Mg$_{2}$PdPt [Fm$\bar{3}$m]; r²SCAN; heat of formation: -0.82 eV per atom
Ni11In5 [P2/m]; r²SCAN; heat of formation: -0.04 eV per atom
Co$_{2}$Ru$_{4}$Ni$_{6}$Cu$_{3}$ [C2/m]; PET-OMat-S (machine-learned potential); heat of formation: 0.07 eV per atom
MgPt5Te [P4/mmm]; r²SCAN; heat of formation: -0.44 eV per atom